Computed values

Formula; Space group; Theory; Total spin moment [μB per formula unit]
orthorhombic EuHgSnS4; Ama2, orthorhombic; r²SCAN+rVV10; 0.00